## rhombohedral strontium telluride (Sr₄Te₃) (R3̄m), at 2 GPa
r²SCAN results
lowest optical phonon at the zone centre (negative if imaginary): 41.97 cm⁻¹

## rhombohedral InBNP (R3m), at 15 GPa
GGA-PBEsol results
lowest optical phonon at the zone centre (negative if imaginary): 129.6 cm⁻¹
mean lattice thermal conductivity at 300 K: 95.55 W/(m K)
lattice thermal conductivity across the c axis at 300 K: 114.0 W/(m K)
lattice thermal conductivity along the c axis at 300 K: 58.74 W/(m K)
mean lattice thermal conductivity at 300 K with a single isotope of each element: 97.84 W/(m K)